Calculated properties

trigonal Au₂MgYZn₂ (space group P3̄m1, no. 164) was studied in DFT-PBEsol, where its volume of the conventional unit cell equals 110.8 Å³ and its number of atoms in the cell equals 6.